First-principles data

formula	symmetry	method	result
Na6FeS4	P6_3mc	DFT (r2SCAN)	average QTAIM charge of Na 0.84 e; average QTAIM charge of Fe 0.96 e; average QTAIM charge of S -1.50 e
GaAlF6	R-3	DFT (r2SCAN)	average QTAIM charge of Ga 2.26 e; average QTAIM charge of Al 2.65 e; average QTAIM charge of F -0.82 e
K4GeO3(NH2)2	P2_1/c	DFT (r2SCAN)	average QTAIM charge of K 0.84 e; average QTAIM charge of Ge 2.28 e; average QTAIM charge of O -1.39 e; average QTAIM charge of N -1.34 e; average QTAIM charge of H 0.31 e
Hf3Pd2ZnAl3	P-62m	DFT (r2SCAN)	average QTAIM charge of Hf 1.59 e; average QTAIM charge of Pd -2.56 e; average QTAIM charge of Zn -2.47 e; average QTAIM charge of Al 0.94 e
CeCuOTe	P2_1/m	DFT (r2SCAN)	average QTAIM charge of Ce 1.99 e; average QTAIM charge of Cu 0.22 e; average QTAIM charge of O -1.34 e; average QTAIM charge of Te -0.87 e
Ag4ClF3	Pmmn	DFT (r2SCAN)	average QTAIM charge of Ag 0.71 e; average QTAIM charge of Cl -0.55 e; average QTAIM charge of F -0.77 e
SrAu10In2	Fmmm	DFT (r2SCAN)	average QTAIM charge of Sr 1.50 e; average QTAIM charge of Au -0.30 e; average QTAIM charge of In 0.76 e
clerite (MnSb2S4)	-	DFT (r2SCAN)	average QTAIM charge of Mn 1.28 e; average QTAIM charge of Sb 1.25 e; average QTAIM charge of S -0.95 e
CsNa2I3	Immm	r2SCAN+rVV10	average QTAIM charge of Cs 0.83 e; average QTAIM charge of Na 0.86 e; average QTAIM charge of I -0.85 e
Mg2Ni5GaB2	P4/mbm	DFT (r2SCAN)	average QTAIM charge of Mg 1.62 e; average QTAIM charge of Ni -0.48 e; average QTAIM charge of Ga 0.06 e; average QTAIM charge of B -0.46 e
Sc8As3NS3	R-3m	DFT (r2SCAN)	average QTAIM charge of Sc 1.60 e; average QTAIM charge of As -1.89 e; average QTAIM charge of N -2.06 e; average QTAIM charge of S -1.68 e
Rb3TlNp2Te6	C2/m	r2SCAN+rVV10	average QTAIM charge of Rb 0.78 e; average QTAIM charge of Tl 0.45 e; average QTAIM charge of Np 1.69 e; average QTAIM charge of Te -1.02 e
BaCa2SnBr8	P2/m	r2SCAN+rVV10	average QTAIM charge of Ba 1.57 e; average QTAIM charge of Ca 1.58 e; average QTAIM charge of Sn 1.23 e; average QTAIM charge of Br -0.74 e
Na3Cr(AsO4)(CO3)	P2_1/m	r2SCAN+U	average QTAIM charge of Na 0.89 e; average QTAIM charge of Cr 1.50 e; average QTAIM charge of C 2.34 e; average QTAIM charge of As 2.79 e; average QTAIM charge of O -1.33 e
Sc6Si5	Ibam	DFT (r2SCAN)	average QTAIM charge of Sc 1.49 e; average QTAIM charge of Si -1.78 e
Y6GaS4	Cmcm	DFT (r2SCAN)	average QTAIM charge of Y 1.56 e; average QTAIM charge of Ga -2.26 e; average QTAIM charge of S -1.73 e
RbCuAuBr6	P1	r2SCAN+U+rVV10	average QTAIM charge of Rb 0.87 e; average QTAIM charge of Cu 0.75 e; average QTAIM charge of Au 0.54 e; average QTAIM charge of Br -0.36 e
Mg3RhBi	Pmma	DFT (r2SCAN)	average QTAIM charge of Mg 1.47 e; average QTAIM charge of Rh -3.00 e; average QTAIM charge of Bi -1.40 e
Cs2NbSe2S	C2/m	r2SCAN+rVV10	average QTAIM charge of Cs 0.81 e; average QTAIM charge of Nb 1.59 e; average QTAIM charge of Se -1.07 e; average QTAIM charge of S -1.08 e
ZrTiAl	Cmcm	DFT (r2SCAN)	average QTAIM charge of Zr 0.60 e; average QTAIM charge of Ti 0.60 e; average QTAIM charge of Al -1.19 e
WCoPt6	C2/m	DFT (r2SCAN)	average QTAIM charge of W 1.46 e; average QTAIM charge of Co 0.73 e; average QTAIM charge of Pt -0.36 e
BaAgScF6	P-31c	DFT (r2SCAN)	average QTAIM charge of Ag 0.78 e; average QTAIM charge of Ba 1.77 e; average QTAIM charge of Sc 2.25 e; average QTAIM charge of F -0.80 e
Rb3Dy3PaS8	R-3m	r2SCAN+rVV10	average QTAIM charge of Rb 0.81 e; average QTAIM charge of Dy 1.97 e; average QTAIM charge of Pa 2.23 e; average QTAIM charge of S -1.32 e
CoBiSb	Pmn2_1	DFT (r2SCAN)	average QTAIM charge of Co -0.19 e; average QTAIM charge of Bi 0.12 e; average QTAIM charge of Sb 0.07 e